GFN1-xTB (tight binding) gives HfSi5N8 (Pm, no. 6) a unit cell volume of 168.4 Å³ and a number of atoms in the cell of 14.
r2SCAN+D3(BJ) gives InAl3P3As (P3m1) a unit cell volume of 176.6 Å³ and a number of formula units Z of 1.
DFT-LDA gives Ti4H3F5 (P-43m, no. 215) a unit cell volume (Z = 1) of 109.9 Å³.
r2SCAN meta-GGA predicts that Re2MgSr4O12 (R-3, no. 148) has a unit cell volume (hexagonal axes, 57 atoms) of 749.0 Å³ and a volume per atom of 13.14 Å³.
r2SCAN meta-GGA gives FePb2O2F2 (I4/mmm, no. 139) a unit cell volume of 217.1 Å³ and a number of formula units Z of 2.
DFT (PBEsol) gives ordered Ta0.5Nb0.5P (P-6m2, no. 187) a unit cell volume (4 atoms) of 62.13 Å³ and a volume per atom of 15.53 Å³.
r2SCAN meta-GGA predicts that Zn3PtSr3 (C2/m, no. 12) has a unit cell volume (28 atoms) of 763.0 Å³ and a volume per atom of 27.25 Å³.
r2SCAN meta-GGA predicts that AuO2 (P2/m, no. 10) has a unit cell volume of 77.70 Å³ and a number of atoms in the cell of 6.